Compound	Space group	Theory	Largest unsigned sphere-projected magnetic moment among vanadium sites [μ_B]	Largest unsigned sphere-projected magnetic moment among oxygen sites [μ_B]
VO(SO4)·6H2O	P-1, No. 2	HSE06	0.72	0.12